Simulation summary

Formula  Space group  Case  Functional  Result  observed
C17H11Cl6NO4  P-1  -  r²SCAN+rVV10  energy above hull 298 meV/atom; cohesive energy 4.86 eV/atom; density 1.74 g/cm³  -
MoNbTa₇  #44  -  HSE  volume 17.7 Å³/atom  -
Bi2IrO6  Pc  (100) surface, ending in half a plane of O over Bi  r²SCAN  work function 5.09 eV  -
Ti6AuGa  Pm-3  -  r²SCAN  bulk modulus 131 GPa  -
Bi₂Po₃  #166  -  r²SCAN+D3(BJ)  volume 36.7 Å³/atom  -
ordered Zr₀.₅Ti₀.₅O₂  #88  -  r²SCAN+U  density 5.22 g/cm³; energy above competing phases 19 meV/atom  Zr0.5Ti0.5O2 (orthorhombic, Pbcn): density = 5.15 g/cm³ (theoretical density from unit cell)
ordered CdSiAs₁.₅P₀.₅  #5  -  r²SCAN  elastic constant (C46) 1.4 GPa  -
Hf₂InN  #166  -  r²SCAN  lattice constant a 3.225 Å; lattice constant c 22.33 Å; density 12.03 g/cm³; mean distance to the nearest neighbour 2.456 Å  -
As₂Ga₅SbSe₃  #25  -  mTASK  electron effective mass 0.13 m_e  -
NiO₄Pt  #65  temperature: 600 K  r²SCAN+U  median speed (heat carriers along the best direction) 3.1 km/s; median lifetime (heat carriers along the best direction) 8.5 ps  -
C₁₄H₉Fe₂O₇PS₂  #2  -  r²SCAN+rVV10  field gradient Vzz (P) -1.64 ×10²¹ V/m²; field gradient's asymmetry (P) 0.25  -
double perovskite Cs2BiCuCl6  Fm-3m  -  r²SCAN+rVV10  energy above hull 2 meV/atom; cohesive energy 3.24 eV/atom; density 4.42 g/cm³; formation energy with spin-orbit coupling -1.594 eV/atom  -
ordered InAs₀.₈Sb₀.₂  #160  -  GGA-PBEsol  lowest optical phonon at the zone centre (negative if imaginary) 26.93 cm⁻¹  -
DyLi₃Sb₂  #164  -  HSE  undoped conductivity over relaxation time (300 K) 0.20 ×10¹⁸ per Ω m s; undoped conductivity over relaxation time (600 K) 1.7 ×10¹⁸ per Ω m s; undoped conductivity over relaxation time (900 K) 4.3 ×10¹⁸ per Ω m s  -
ordered PtS₀.₆SeTe₀.₄  #156  (0001) biaxial strain, ε = -2%  LDA  theoretical band gap 0.00 eV  -
ordered Rb₀.₅Li₀.₅Br  #63  -  r²SCAN+rVV10  elastic constant (C44) 2.8 GPa; elastic constant (C55) 9.0 GPa; elastic constant (C66) 17.0 GPa  -